First-principles data

crystal; symmetry; method; remark; result
Pt3Zr; I4/mmm; optB88-vdW; -; unit cell volume (Z = 2) 134.1 Å³
Zn3CaO4; Pmn21; DFT-r2SCAN; -; unit cell volume (Z = 2) 205.0 Å³
h-MnYO3; P63cm; PBE+D3; -; unit cell volume (30 atoms) 369.9 Å³
Bi2SrO4; C2/m; r²SCAN+D3(BJ); -; "unit cell volume (Z = 4) 500.4 Å³; volume per atom 17.87 Å³"
RuIr3O8; C2/m; PET-MAD-S 1.6 (machine-learned potential); -; "unit cell volume 254.0 Å³; number of formula units Z 2; volume per atom 10.58 Å³"
CrTaN2; Cm; DFT-PBEsol; not the ground state; "unit cell volume (8 atoms) 87.53 Å³; volume per atom 10.94 Å³"
AlSe; Fm-3m; r²SCAN+D3(BJ); -; "unit cell volume 157.1 Å³; number of formula units Z 4"
CdCs2S2O6; R-3m; DFT-PBEsol; -; "unit cell volume (hexagonal axes) 574.4 Å³; number of formula units Z 3"
FeTlTe2; P21/c; r²SCAN+rVV10; -; "unit cell volume 501.1 Å³; number of formula units Z 4; volume per atom 31.32 Å³"
Li2VCl4; Imma; r²SCAN+rVV10; -; "unit cell volume 545.7 Å³; number of formula units Z 4; volume per atom 19.49 Å³"
Sr2SnPbSi; Pm; r²SCAN+SOC; -; "unit cell volume 156.0 Å³; number of atoms in the cell 5"
Ga3SiTe2; R3m; r²SCAN+D4; -; "unit cell volume (hexagonal axes) 488.3 Å³; number of formula units Z 3; volume per atom 27.13 Å³"
Cs; Im-3m; DFT-r2SCAN; -; "unit cell volume 246.1 Å³; number of atoms in the cell 2"
In2ZnCu2Se4S; Cm; DFT-r2SCAN; -; unit cell volume (20 atoms) 470.3 Å³
AgZnMgF5; Cmc21; PET-MAD-S 1.6 (machine-learned potential); -; "unit cell volume 402.6 Å³; number of formula units Z 4; volume per atom 12.58 Å³"
SnZrPb2O6; I4mm; DFT-PBEsol; -; "unit cell volume (20 atoms) 281.1 Å³; volume per atom 14.05 Å³"
NiPt2Zr3Si3; Imm2; DFT-PBEsol; -; unit cell volume (Z = 2) 319.6 Å³
InNi14Nb; P4/mmm; DFT-r2SCAN; -; "unit cell volume 183.0 Å³; number of atoms in the cell 16"
SnKP; P63mc; DFT (LDA); -; unit cell volume (Z = 2) 165.0 Å³
Rh4Mg5Gd; P4/m; DFT-r2SCAN; -; "unit cell volume 168.9 Å³; number of formula units Z 1"
Zr3Ge3N8; R-3m; PET-MAD-S 1.6 (machine-learned potential); -; "unit cell volume (hexagonal axes) 495.5 Å³; number of formula units Z 3"
In2CO3; P63/mcm; DFT-r2SCAN; -; "unit cell volume 189.7 Å³; number of formula units Z 2"
VNi2Al; P4/mmm; r²SCAN+rVV10; -; unit cell volume (4 atoms) 46.45 Å³
In2Ga3Sb5; I-4m2; r²SCAN+D3(BJ); -; "unit cell volume 616.6 Å³; number of formula units Z 2; volume per atom 30.83 Å³"
MoBaN2; P4/nmm; DFT-r2SCAN; -; "unit cell volume (8 atoms) 132.3 Å³; volume per atom 16.54 Å³"
Ga2InAs3; Imm2; DFT-PBEsol; -; unit cell volume (12 atoms) 292.5 Å³
CdGePBi; R3m; DFT-PBE; -; "unit cell volume (hexagonal axes) 316.6 Å³; number of formula units Z 3; volume per atom 26.38 Å³"
Zr3Sr2BaO9; P-3m1; MACE-MPA-0 (machine-learned potential); -; unit cell volume (15 atoms) 225.0 Å³
Al4Tb; Imma; PET-OMat-S (machine-learned potential); -; unit cell volume (20 atoms) 383.3 Å³
BeSi4O9; Ccc2; DFT-r2SCAN; -; unit cell volume (Z = 4) 696.1 Å³
ordered GaP0.75As0.25; Amm2; PET-MAD-S 1.6+D3(BJ) (machine-learned potential); -; "unit cell volume (16 atoms) 328.4 Å³; volume per atom 20.53 Å³"
Sn2GaCoSb3; Cm; r²SCAN+rVV10; -; unit cell volume (70 atoms) 1656 Å³